Simulation summary

crystal, symmetry, case, functional, lattice contribution to the thermal conductivity along a within one grain of size 100 nm [W/(m K)], intragranular κ_lat along the b axis (grain size 100 nm) [W/(m K)], κ_L ∥ c (within one 100 nm grain) [W/(m K)]
hexagonal Y₂CuAuO₄, P-6m2, evaluated at temperature T = 300 K, r2SCAN, 6.4, 6.4, 5.5
trigonal Ga₄V₂O₉, P-3c1, evaluated at temperature T = 300 K, r2SCAN+U, 4.1, 4.1, 5.0
hexagonal In(IO₃)₃ (indium iodate), P6₃, evaluated at temperature T = 600 K, r2SCAN, 0.73, 0.73, 0.62
triclinic MgNi₂AsO₆, P1, evaluated at temperature T = 600 K, r2SCAN+U, 5.3, 5.5, 4.9
monoclinic YMnTeO₆, C2/c, evaluated at temperature T = 600 K, r2SCAN+U, 3.5, 3.6, 2.8
rhombohedral MnSO₃ (manganese sulfite), R-3, evaluated at temperature T = 600 K, r2SCAN+U, 1.3, 1.3, 1.5
monoclinic SnTeSe₄, P2/m, evaluated at temperature T = 600 K, r2SCAN+rVV10, 1.9, 2.3, 0.56
rhombohedral YZnPO, R-3m, evaluated at temperature T = 600 K, r2SCAN, 3.3, 3.3, 1.9
triclinic Mg₂MnNbO₆, P1, evaluated at temperature T = 600 K, r2SCAN+U, 3.5, 3.3, 3.4
trirutile zinc antimonate, -, evaluated at temperature T = 300 K, r2SCAN, 11, 11, 10